r2SCAN+rVV10, harmonic, at constant volume gives Hf3Se2 [#139] a lattice specific heat at 298 K in the harmonic approximation (r2SCAN) of 119.5 J/(mol K).